Mg3ZnGa12 [P4/mmm] was studied in DFT-r2SCAN, where its unscreened Drude plasma energy equals 8.76 eV, its lowest bare plasma energy over all polarisations equals 7.82 eV, its position of the lowest plasmon resonance equals 13.69 eV, its localised surface plasmon Q factor (−ε1/ε2) for 633 nm light equals 2.4, its αs (opaque sample) equals 10 % and its visible light transmittance of a 10 nm film equals 10 %.
Within r²SCAN+rVV10, Ti2SnO6 [P-31m] is found to have a net magnetic moment μ of 0.00 μB per atom.
K3Ac3NpO8 [R-3m] was studied in DFT-r2SCAN, where its hole eff. mass (ab plane) equals 28 m0 and its effective mass of holes in the c direction equals 20 m0.
Sr2Cu6As3 [P-62m] was studied in DFT-r2SCAN, where its unscreened Drude plasma energy equals 2.57 eV, its lowest bare plasma energy over all polarisations equals 0.97 eV, its position of the lowest plasmon resonance equals 14.07 eV, its αs (opaque sample) equals 57 %, its visible light transmittance of a 10 nm film equals 35 % and its hyperbolic bandwidth equals 0.46 eV.
Within r²SCAN + SOC, Cu2CdO4 [I41/a] (remark: The undoped crystal's own electrons and holes change the coefficient by 10 μV/K or more up to 10¹⁹ per cm³ at 600 K and up to 10²⁰ at 900 K, and the second set's often at heavier doping and lower temperature too. Those values, of which some even have their sign reversed, hang on the gap, and on giving electrons and holes the same relaxation time. r2SCAN usually makes a gap too narrow. HSE06 gives these bands a gap of 1.76 eV) is found to have a thermoelectric power of the undoped crystal at 300 K with density-of-states scattering of -459 μV K⁻¹, a thermoelectric power of the undoped crystal at 600 K with density-of-states scattering of -411 μV K⁻¹ and a thermoelectric power of the undoped crystal at 900 K with density-of-states scattering of -341 μV K⁻¹.
Zr2NiSi4SbTe [Cmmm] (compare: mixture) was studied in BEEF-vdW, where its DFT formation energy E_form (BEEF-vdW) equals -0.533 eV atom⁻¹, its σ(ΔEf) over the BEEF-vdW ensemble equals 0.159 eV atom⁻¹, its spread of ΔE = E − E(competing-phase mixture) equals 44 meV/atom and its fraction of the ensemble in which it is lower in energy than the mixture of competing phases equals 18 %.
Tl2VBr4 [Pbam] was studied in r²SCAN+U+rVV10, where its energy above the ground-state hull equals 28 meV/atom, its density equals 6.12 g/cm^3 and its formation enthalpy with spin-orbit coupling equals -0.993 eV atom⁻¹.
Within DFT-r2SCAN, TbCoSi2 [Cmcm] is found to have an a-axis resistivity at 300 K of 22 micro-ohm cm, a ρb(300 K) of 80 micro-ohm cm and a resistivity parallel to c at 300 K of 16 micro-ohm cm.
SrCaAgN [Cmcm] was studied in SevenNet-l3i5 (machine-learned potential) (remark: without LO-TO splitting), where its ω_max(Γ) equals 353 cm⁻¹.
Within r²SCAN+rVV10, amorphous hafnium lanthanum oxynitride (Hf0.67La0.33O0.995N0.56) (remark: a learned potential made the glass) is found to have a density of 8.512 g/cm^3, an elastic modulus of 121.565 GPa, a mean number of nearest neighbours around a cation of 6.009, an average bond length of 2.257 Å and a formation energy of -2.971 eV atom⁻¹.
SrMgAg [Pnma] was studied in DFT-r2SCAN, where its lattice parameter a equals 7.761 Å, its b equals 4.772 Å, its c lattice constant equals 8.996 Å, its density equals 4.382 g/cm^3, its mean nearest-neighbour (NN) spacing equals 2.997 Å and its shortest nearest-neighbor distance equals 2.852 Å.
Within DFT-PBEsol, ordered Ti2Si0.5Sn0.5 [C2/m] is found to have a bulk modulus K of 134 GPa.
K6GaBi3 [P21/m] was studied in r²SCAN+rVV10, where its energy above the ground-state hull equals 0.0 meV/atom, its cohesive energy equals 2.11 eV atom⁻¹, its density equals 4.08 g/cm^3 and its formation enthalpy with spin-orbit coupling equals -0.486 eV atom⁻¹.
Within DFT-PBEsol, LaPrHo2Sb2Se2 [I4/mmm] (remark: 4f moments left out) is found to have a net magnetic moment μ of 0.00 μB per atom.
Ti3PdAl4 [P4/mmm] was studied in DFT-r2SCAN, where its net magnetic moment μ equals 0.00 μB per atom.
Ca3LaSe4 [Cmmm] was studied in r²SCAN+rVV10, where its mean net atomic charge of Ca from Bader analysis equals 1.46 e, its mean net atomic charge of La from Bader analysis equals 1.65 e and its mean net atomic charge of Se from Bader analysis equals -1.51 e.
MgAg4Ga [P4/mmm] was studied in DFT-r2SCAN, where its E_f equals -0.04 eV atom⁻¹.
Within DFT-r2SCAN, NbCoRh [Ima2] is found to have an orbital-resolved DOS at EF for Nb 4d (eV⁻¹ per Nb atom) of 0.48, an orbital-resolved DOS at EF for Co 3d (eV⁻¹ per Co atom) of 0.65 and an orbital-resolved DOS at EF for Rh 4d (eV⁻¹ per Rh atom) of 0.41.
Within GFN1-xTB (tight binding), W2ZrS5Te [P3m1] (remark: doubtful: it relaxed to a cell whose proportions differ from the given one's by over 8%) is found to have a polycrystalline shear modulus in the Voigt-Reuss-Hill approximation of 30.44 GPa, a Young's modulus (Voigt–Reuss–Hill average) of 78.48 GPa, an elastic constant C11 of 158.6 GPa, an elastic constant C12 of 40.92 GPa and an elastic constant C13 of 21.24 GPa.
CoTh2Br2 [C2/m] was studied in r²SCAN+rVV10, where its electric field gradient Vzz at Co equals -12.2 ×10²¹ V/m², its η of the EFG at Co equals 0.64, its magnitude of the Co quadrupole coupling constant equals 124 MHz, its highest pure quadrupole resonance frequency of cobalt equals 25.4 MHz, its electric field gradient Vzz at Th equals -23.9 ×10²¹ V/m² and its η of the EFG at Th equals 0.73.
Within r²SCAN+rVV10, TiSnS4 [P2/m] is found to have a reflectivity at 450 nm of 27 %, a reflectivity at 550 nm of 36 %, a reflectivity at 633 nm of 35 % and a reflectivity at 650 nm of 34 %.
Within DFT-HSE06, Sr2SiSb4 [I-42d] is found to have a theoretical direct gap Eg^dir of 0.23 eV.
Within DFT-r2SCAN, Na2Mg2NiH6 [Pnma] is found to have a mean net atomic charge of Na from Bader analysis of 0.84 e, a mean net atomic charge of Mg from Bader analysis of 1.64 e, a mean net atomic charge of Ni from Bader analysis of -0.57 e and a mean net atomic charge of H from Bader analysis of -0.73 e.
RhPd5In6 [Cmmm] was studied in DFT-r2SCAN, where its per-atom electron population of the occupied Rh(4d) states equals 8.5, its centroid of the occupied Rh 4d PDOS (EF = 0) equals -2.23 eV, its per-atom electron population of the occupied Pd(4d) states equals 9.4, its centroid of the occupied Pd 4d PDOS (EF = 0) equals -3.36 eV, its per-atom electron population of the occupied In(5s) states equals 1.0 and its centroid of the occupied In 5s PDOS (EF = 0) equals -6.85 eV.
Within DFT-r2SCAN, Mg14ZnSb [Amm2] is found to have a density of states at the Fermi energy of 0.36 per eV per atom.
EuCuCmTe3 [Cmcm] was studied in r²SCAN+rVV10, where its number of electrons in occupied 5f states per curium atom equals 7.2, its occupied Cm 5f band center relative to the VBM equals -4.13 eV, its per-atom electron population of the occupied Te(5s) states equals 1.7, its occupied Te 5s band center relative to the valence band maximum equals -11.68 eV, its per-atom electron population of the occupied Te(5p) states equals 4.5 and its occupied Te 5p band center relative to the valence band maximum equals -3.27 eV.
PtCu2Au [Cmmm] was studied in DFT-r2SCAN, where its nearest-neighbour Cu–Au distance equals 2.65 Å and its nearest-neighbour Pt–Cu distance equals 2.65 Å.
Within DFT-HSE06, the Cl 2p3/2 core level of CsCrCl3 [C2/c] is found to have a core-level binding energy referenced to the VBM of 197.62 eV.
AgGaSiSe4 [I-4] was studied in r²SCAN+rVV10 and r²SCAN (remark: signs depend on the cell's orientation), where its e14 component of the piezoelectric stress tensor equals 0.17 C m⁻², its e15 component of the piezoelectric stress tensor equals -0.05 C m⁻², its e31 component of the piezoelectric stress tensor equals -0.01 C m⁻² and its e36 component of the piezoelectric stress tensor equals 0.07 C m⁻².
Within DFT-r2SCAN, YPt3Ge [P4mm] is found to have an elastic constant C33 of 203.3 GPa, an elastic constant C44 of 35.81 GPa, a Poisson's ratio (Voigt–Reuss–Hill average) of 0.324, a longitudinal wave speed cL in a polycrystal of 3.900 km s⁻¹, a S-wave velocity of the polycrystalline material of 1.992 km s⁻¹ and a Debye temperature from elastic constants of 250.6 K.
Zr6PdGe2 [P-62m] was studied in DFT-r2SCAN, where its per-atom electron population of the occupied Zr(4d) states equals 3.0, its centroid of the occupied Zr 4d PDOS (EF = 0) equals -1.52 eV, its per-atom electron population of the occupied Pd(4d) states equals 9.0, its centroid of the occupied Pd 4d PDOS (EF = 0) equals -4.27 eV, its per-atom electron population of the occupied Ge(4s) states equals 1.4 and its centroid of the occupied Ge 4s PDOS (EF = 0) equals -8.66 eV.
ordered BaGa1.5Al2.5 [P-4m2] was studied in DFT-r2SCAN, where its mean net atomic charge of Ba from Bader analysis equals 1.17 e, its mean net atomic charge of Ga from Bader analysis equals -0.85 e and its mean net atomic charge of Al from Bader analysis equals 0.04 e.